Calculated properties

Crystal  Symmetry  Theory  Computed excess of the least direct gap over the band gap in TASK [eV]
GeSe  #156  TASK  0.96
Sr2CeO4  #55  TASK  0.08
Sr3Cu2Sc2O5S2  #139  TASK  0.00
chalcopyrite BeSiN2  I-42d  TASK  0.00